Calculated properties

DFT-r2SCAN gives orthorhombic AgCaAsO₄ [Cmcm] a maximum phonon frequency of 894 1/cm, a highest LO phonon frequency at Γ of 894 1/cm, an average phonon frequency of 336 1/cm, a Debye temperature from the first moment of the phonon density of states of 644 K, a largest phonon DOS gap of 278 1/cm and a zero-point energy of 62.5 meV atom⁻¹. DFT-r2SCAN predicts that trigonal CoLiRb₂H₆ [P-3m1] has a maximum phonon frequency of 1745 1/cm, an average phonon frequency of 717 1/cm, a Debye temperature from the first moment of the phonon density of states of 1376 K, a largest phonon DOS gap of 443 1/cm, a zero-point energy of 133.4 meV atom⁻¹ and a heat capacity per unit mass at constant volume and 298 K of 0.523 J g⁻¹ K⁻¹. DFT-r2SCAN gives monoclinic TcO₂ [P2₁/c] a maximum phonon frequency of 838 1/cm, a highest LO phonon frequency at Γ of 838 1/cm, an average phonon frequency of 406 1/cm, a Debye temperature from the first moment of the phonon density of states of 780 K, a largest phonon DOS gap of 48 1/cm and a zero-point energy of 75.6 meV atom⁻¹. DFT-r2SCAN predicts that orthorhombic CuSm₂RbS₄ [Cmcm] has a maximum phonon frequency of 330 1/cm, a highest LO phonon frequency at Γ of 326 1/cm, an average phonon frequency of 166 1/cm, a Debye temperature from the first moment of the phonon density of states of 318 K, a largest phonon DOS gap of 30 1/cm and a zero-point energy of 30.8 meV atom⁻¹. r2SCAN+U gives CrF2 [P21/c] a maximum phonon frequency of 605 1/cm, a highest LO phonon frequency at Γ of 605 1/cm, an average phonon frequency of 267 1/cm, a Debye temperature from the first moment of the phonon density of states of 512 K, a largest phonon DOS gap of 0 1/cm and a zero-point energy of 49.7 meV atom⁻¹. r2SCAN+U predicts that monoclinic RuCoSr₂O₆ [C2/m] has a maximum phonon frequency of 763 1/cm, an average phonon frequency of 312 1/cm, a Debye temperature from the first moment of the phonon density of states of 598 K, a largest phonon DOS gap of 66 1/cm, a zero-point energy of 57.9 meV atom⁻¹ and a heat capacity per unit mass at constant volume and 298 K of 0.468 J g⁻¹ K⁻¹. r2SCAN+U predicts that tetragonal Mo₂Gd₂O₇ [I4₁/a] has a maximum phonon frequency of 736 1/cm, an average phonon frequency of 331 1/cm, a Debye temperature from the first moment of the phonon density of states of 634 K, a largest phonon DOS gap of 49 1/cm, a zero-point energy of 61.5 meV atom⁻¹ and a heat capacity per unit mass at constant volume and 298 K of 0.350 J g⁻¹ K⁻¹. DFT-r2SCAN gives orthorhombic SnCaO₃ [Cmcm] a maximum phonon frequency of 725 1/cm, a highest LO phonon frequency at Γ of 725 1/cm, an average phonon frequency of 345 1/cm, a Debye temperature from the first moment of the phonon density of states of 662 K, a largest phonon DOS gap of 0 1/cm and a zero-point energy of 64.1 meV atom⁻¹. r2SCAN+rVV10 predicts that trigonal InNa₃Cl₆ [P-31c] has a maximum phonon frequency of 294 1/cm, an average phonon frequency of 155 1/cm, a Debye temperature from the first moment of the phonon density of states of 297 K, a largest phonon DOS gap of 23 1/cm, a zero-point energy of 28.8 meV atom⁻¹ and a heat capacity per unit mass at constant volume and 298 K of 0.596 J g⁻¹ K⁻¹. r2SCAN+U gives La2BiNiO6 [P21/c] (remark: may be too low, without LO-TO splitting) a maximum phonon frequency of 532 1/cm. DFT-r2SCAN gives monoclinic Al₂Ba₃N₄ [C2/c] a maximum phonon frequency of 715 1/cm, a highest LO phonon frequency at Γ of 713 1/cm, an average phonon frequency of 310 1/cm, a Debye temperature from the first moment of the phonon density of states of 594 K, a largest phonon DOS gap of 0 1/cm and a zero-point energy of 57.6 meV atom⁻¹. DFT-r2SCAN predicts that tetragonal Au₂Sr₄BaO₈ [I4/mmm] has a maximum phonon frequency of 634 1/cm, a highest LO phonon frequency at Γ of 625 1/cm, an average phonon frequency of 263 1/cm, a Debye temperature from the first moment of the phonon density of states of 505 K, a largest phonon DOS gap of 63 1/cm and a zero-point energy of 48.9 meV atom⁻¹. DFT-r2SCAN gives CaMg2ZnF8 [Cmmm] a maximum phonon frequency of 598 1/cm, a highest LO phonon frequency at Γ of 598 1/cm, an average phonon frequency of 283 1/cm, a Debye temperature from the first moment of the phonon density of states of 543 K, a largest phonon DOS gap of 0 1/cm and a zero-point energy of 52.7 meV atom⁻¹. DFT-r2SCAN gives rhombohedral RhInBa₃O₆ [R-3c] a maximum phonon frequency of 564 1/cm, a highest LO phonon frequency at Γ of 564 1/cm, an average phonon frequency of 270 1/cm, a Debye temperature from the first moment of the phonon density of states of 518 K, a largest phonon DOS gap of 0 1/cm and a zero-point energy of 50.2 meV atom⁻¹. DFT-r2SCAN predicts that hexagonal CuZr₅Sb₃ [P6₃/mcm] has a maximum phonon frequency of 265 1/cm, an average phonon frequency of 151 1/cm, a Debye temperature from the first moment of the phonon density of states of 290 K, a largest phonon DOS gap of 0 1/cm, a zero-point energy of 28.1 meV atom⁻¹ and a heat capacity per unit mass at constant volume and 298 K of 0.242 J g⁻¹ K⁻¹. r2SCAN+rVV10 gives triclinic C₁₈H₁₆MnN₅O₄ [P-1] a maximum phonon frequency of 3199 1/cm, an average phonon frequency of 1099 1/cm, a Debye temperature from the first moment of the phonon density of states of 2109 K, a largest phonon DOS gap of 938 1/cm, a zero-point energy of 204.5 meV atom⁻¹ and a heat capacity per unit mass at constant volume and 298 K of 0.966 J g⁻¹ K⁻¹. DFT-r2SCAN predicts that B2 ZnSc has a maximum phonon frequency of 252 1/cm, an average phonon frequency of 154 1/cm, a Debye temperature from the first moment of the phonon density of states of 295 K, a largest phonon DOS gap of 0 1/cm, a zero-point energy of 28.6 meV atom⁻¹ and a heat capacity per unit mass at constant volume and 298 K of 0.429 J g⁻¹ K⁻¹. r2SCAN+rVV10 predicts that tetragonal CeCs₂I₂Br₄ [I4/mmm] (remark: has imaginary modes) has a maximum phonon frequency of 221 1/cm and a highest LO phonon frequency at Γ of 221 1/cm. r2SCAN+U predicts that monoclinic WMnSr₂O₆ [P2₁/c] has a maximum phonon frequency of 814 1/cm, an average phonon frequency of 308 1/cm, a Debye temperature from the first moment of the phonon density of states of 592 K, a largest phonon DOS gap of 95 1/cm, a zero-point energy of 57.4 meV atom⁻¹ and a heat capacity per unit mass at constant volume and 298 K of 0.395 J g⁻¹ K⁻¹. r2SCAN+U predicts that monoclinic Ba₂NiB₂O₆ [C2/m] has a maximum phonon frequency of 1314 1/cm, a highest LO phonon frequency at Γ of 1314 1/cm, an average phonon frequency of 445 1/cm, a Debye temperature from the first moment of the phonon density of states of 854 K, a largest phonon DOS gap of 235 1/cm and a zero-point energy of 82.8 meV atom⁻¹. DFT-r2SCAN gives Be3N2 [Ia-3] a maximum phonon frequency of 1070 1/cm, a highest LO phonon frequency at Γ of 1070 1/cm, an average phonon frequency of 635 1/cm, a Debye temperature from the first moment of the phonon density of states of 1218 K, a largest phonon DOS gap of 28 1/cm and a zero-point energy of 118.1 meV atom⁻¹. r2SCAN+rVV10 gives BSeF [P3m1] a maximum phonon frequency of 1284 1/cm, a highest LO phonon frequency at Γ of 1284 1/cm, an average phonon frequency of 394 1/cm, a Debye temperature from the first moment of the phonon density of states of 755 K, a largest phonon DOS gap of 451 1/cm and a zero-point energy of 73.2 meV atom⁻¹. DFT-r2SCAN gives tetragonal ordered Mg₀.₅Zn₀.₅O [I-42d] a maximum phonon frequency of 661 1/cm, a highest LO phonon frequency at Γ of 661 1/cm, an average phonon frequency of 363 1/cm, a Debye temperature from the first moment of the phonon density of states of 696 K, a largest phonon DOS gap of 24 1/cm and a zero-point energy of 67.5 meV atom⁻¹. r2SCAN+U gives monoclinic MnRb₃O₃ [P2₁/c] a maximum phonon frequency of 630 1/cm, a highest LO phonon frequency at Γ of 627 1/cm, an average phonon frequency of 219 1/cm, a Debye temperature from the first moment of the phonon density of states of 420 K, a largest phonon DOS gap of 65 1/cm and a zero-point energy of 40.7 meV atom⁻¹.